Computed values

## Zr3Si2 on H-terminated diamond(001)
r2SCAN with HSE06 band edges results
remark: this method failed its lab check
electron Schottky barrier: 4.49 eV
hole Schottky barrier: 0.81 eV

## RhPdSb (P4/nmm)
DFT (r2SCAN) results
Rh 4d contribution to N(EF) in states per eV per Rh atom: 0.16
Pd 4d contribution to N(EF) in states per eV per Pd atom: 0.13
Sb 5s contribution to N(EF) in states per eV per Sb atom: 0.023
Sb 5p contribution to N(EF) in states per eV per Sb atom: 0.13

## orthorhombic Ho2Se3 (Fddd, orthorhombic)
r2SCAN and r2SCAN+rVV10 results
high-frequency dielectric constant: 6.50
ε_ionic: 8.99
RI: 2.55
birefringence Δn: 0.049
normal-incidence reflectance below the band gap: 0.190
electronic polarizability αe: 21.5 Å³ per formula unit

## Fm-3m SnTe(100) with a Pm-3m Ca3PN(100) overlayer, coincidence cell 3
r2SCAN+rVV10 results
work of separation: 1.33 J/m²
shortest nearest-neighbor distance across the interface: 2.11 Å
interfacial dipole shift: -1.71 eV